DFT results

formula & space group & system & method & remark & result & experiment \\
\hline
blue gold (AuIn2) & - & under uniaxial strain of +1.5% in the [110] direction, other dimensions fixed & CHGNet 0.3.0 (machine-learned potential) & - & strain energy E_s 0.725 meV/atom; axial stress under uniaxial loading (tensile positive) 0.640 GPa & - \\
lead diselenide & Pa-3, cubic & - & HSE06 + SOC & - & intrinsic S at 300 K -134 μV K⁻¹; intrinsic S at 600 K 19 μV K⁻¹; intrinsic S at 900 K 128 μV K⁻¹ & - \\
ordered In0.5Ga0.5VO4 & C2/m, monoclinic & - & PBEsol+U & - & static dielectric constant 10.3 & - \\
Fe1 O4 Si1 Zn1 & Cmcm, orthorhombic & - & r2SCAN+U & - & C11 205 GPa; C12 98.2 GPa; C13 78.1 GPa; C22 290 GPa; C23 158 GPa; C33 317 GPa & - \\
copper indium titanium sulfide CuInTiS4 & Imma, orthorhombic & - & r2SCAN & - & absorption cross section per particle volume (C_abs/V) for a small sphere immersed in water, 400 to 700 nm 13 μm²/μm³; absorption cross section per particle volume (C_abs/V) for a small sphere immersed in water, 700 to 1350 nm 5.6 μm²/μm³ & - \\
barium gallium nitride Ba3Ga3N5 & C2/c, monoclinic & - & r2SCAN+rVV10 & - & G 31 GPa; Young modulus 84 GPa & - \\
Ba3 N2 O1 Zn1 & P4/mmm, tetragonal & - & LDA & - & lowest zone-center optical phonon frequency (negative if imaginary) 57.94 cm^-1 & - \\
Cd2(C4O4)(OH)2 & Pbca, orthorhombic & - & r2SCAN+rVV10 & - & mean Bader atomic volume of cadmium 14.7 Å³; mean Bader atomic volume of hydrogen 2.1 Å³; mean Bader atomic volume of carbon 7.7 Å³; mean Bader atomic volume of oxygen 15.4 Å³ & - \\
Mn3CrTe8 & R-3m & - & r2SCAN+rVV10 & - & Fermi-level density of states g(E_F) in the presence of SOC 0.33 per eV per atom & - \\
film of Rh(001) on LaGaO3(120) & - & - & r2SCAN+rVV10 with HSE06 band edges & - & electron barrier height 2.56 eV & - \\
La2MgPt3Al4 & P-4m2 & - & r2SCAN & - & G 30.5 GPa; Young modulus 83.4 GPa; transverse contraction ratio 0.37; mass density 8.16 g/cc; incompressibility K 105 GPa; A^U 0.63 & - \\
barite (barium sulfate) & - & - & r2SCAN & - & largest component of the Pockels tensor 0.00 pm/V; maximum electro-optic figure of merit n³r 0.00 pm/V; largest n³r divided by the dielectric constant along the field 0.00 pm/V & - \\
Ti-W-In compound Ti2WIn & P4/mmm, tetragonal & - & r2SCAN & - & lowest zone-center optical phonon frequency (negative if imaginary) 121.4 cm^-1 & - \\
Cu2 Ge1 Mg1 Se4 & I-4, tetragonal & - & r2SCAN & - & m_h* (harmonic average over directions) 0.298 m_e & - \\
Mo-Fe-Ga compound MoFe14Ga & Cmmm, orthorhombic & - & r2SCAN & - & plasma energy 3.25 eV; square root of the mean-square Fermi velocity 3.14 ×10⁵ m/s; ρ_0λ product 17.0 ×10⁻¹⁶ Ω m²; min. plasma freq. 2.44 eV; plasma frequency along the direction where it is highest 3.59 eV; ρλ along the most favorable axis 12.8 ×10⁻¹⁶ Ω m² & - \\
CoMnCr4S8 & F-43m & at 600 K & r2SCAN & - & median phonon mean free path for heat conduction 79 nm; median heat-carrier speed 3.2 km/s; median phonon scattering time for heat-carrying modes 18 ps & - \\
ordered Mg0.75Zn0.25Te & P-43m, cubic & neutral Te vacancy, Te-rich growth conditions & r2SCAN+rVV10 & - & E_f 3.75 eV & - \\
Hg2 Mg1 S1 Te2 & Cm, monoclinic & under 1 GPa & HSE06 & - & lattice constant a 14.65 Å; cell length b 4.446 Å; lattice constant c 6.202 Å; mass density 6.458 g/cc; average distance from each atom to its closest neighbor 2.594 Å; shortest Mg–neighbor distance in the first coordination shell 2.415 Å & - \\
indium(III) telluride & C2/m, monoclinic & - & HSE06 & - & calculated minimum direct energy gap 1.36 eV; calculated E_g (with SOC) 1.16 eV; calculated minimum vertical band gap in the presence of SOC 1.30 eV & In2Te3 (F-43m): smallest direct gap = 1.14 eV (298 K); In2Te3 (α, F-43m): band gap = 1.2 eV (0 K) \\
zirconium iron boride ZrFe5B2 & Immm, orthorhombic & - & r2SCAN & - & free-carrier plasma energy without interband screening 3.62 eV; lowest principal unscreened plasma frequency 3.40 eV; lowest-energy plasmon 19.13 eV; plasmonic FOM (−Re ε/Im ε) at 633 nm 0.10; total solar absorptance of an opaque surface 39 %; visible light transmittance of a 10 nm film 20 % & - \\
Cs3Be2F8 & R-3m & - & r2SCAN & - & cell volume per atom 18.2 Å³/atom & - \\
Al1 As2 Li3 Mo2 O14 & P-1, triclinic & - & r2SCAN & - & enthalpy of formation -2.10 eV atom⁻¹ & - \\
D022 TaNi3 & I4/mmm, tetragonal & 600 K & r2SCAN & metallic, and in good metals electrons carry most of the heat; by r2SCAN, their part is 76 W/(m K) at 300 K; the lattice part leaves out scattering by electrons, so may be too high & lattice contribution to the thermal conductivity 7.0 W/(m K); κ_lat without phonon-isotope scattering 7.2 W/(m K); lattice thermal conductivity at a grain size of 100 nm 5.6 W/(m K); lattice component of thermal diffusivity 2.1 mm²/s; constant-volume heat capacity 3.39 MJ/(m³ K); C_v-weighted anharmonic phonon linewidth as % of frequency 1.3 & - \\
Ca-Au-In compound Ca2Au2In & Immm, orthorhombic & - & r2SCAN & - & N(E_F) 0.48 per eV per atom & - \\
Nb-V-Mo compound NbV6Mo2 & C2/m, monoclinic & - & PET-MAD-S 1.6 (machine-learned potential) & - & enthalpy of formation -0.07 eV atom⁻¹ & - \\
half-Heusler LiInGe & F-43m & - & r2SCAN & - & wavelength of the reflectance dip 500 nm; reflectivity at the bottom of the spectral dip 46 % & - \\
nickel selenite & Pnma, orthorhombic & - & r2SCAN+U and HSE06 & - & ν of the strongest IR band 647 cm^-1; absolute infrared intensity of the most intense band 660 km/mol; sum of IR intensities 2799 km/mol; wavenumber of the highest-lying longitudinal polar phonon 796 cm^-1 & - \\
Ni-Au-Zn compound NiAu2Zn5 & I4/mmm, tetragonal & - & r2SCAN & - & nearest-neighbour bond length d(Ni–Zn) 2.55 Å; nearest-neighbour spacing d(Zn–Zn) 2.55 Å; nearest-neighbour bond length d(Au–Zn) 2.67 Å & - \\
Ba2YbReO6 & Fm-3m & - & r2SCAN & - & lattice constant a 8.336 Å & - \\
Rb2HgI2Cl2 & P21/m & - & r2SCAN+rVV10 & - & electric field gradient V_zz at Cl 8.18 ×10²¹ V/m²; quadrupole asymmetry parameter for chlorine 0.11; magnitude of the Cl quadrupole coupling constant 16.2 MHz; position of the highest-frequency peak in the chlorine NQR spectrum 8.10 MHz & - \\
CdZnTe2 & P-4m2 & - & r2SCAN+rVV10 & - & electron effective mass in the ab plane 0.11 m_e; effective electron mass in the c direction 0.12 m_e & - \\
Ba-Mg-Bi compound Ba2MgBi2 & Ibam, orthorhombic & - & r2SCAN + SOC & The undoped crystal's own electrons and holes change the coefficient by 10 μV/K or more up to 10¹⁸ per cm³ at 600 K and up to 10¹⁹ at 900 K, and the second set's often at heavier doping and lower temperature too. Those values hang on the gap, and on giving electrons and holes the same relaxation time. r2SCAN usually makes a gap too narrow. HSE06 gives these bands a gap of 0.51 eV & S_undoped(300 K) with DOS scattering -31 μV K⁻¹; S_undoped(600 K) with DOS scattering -11 μV K⁻¹; S_undoped(900 K) with DOS scattering 7 μV K⁻¹ & - \\